Simulation summary

crystal, space group, theory, μ_orb of Co (spins ∥ a) [μB]
Fe5Co3, Im-3m, r²SCAN with spin–orbit coupling, 0.060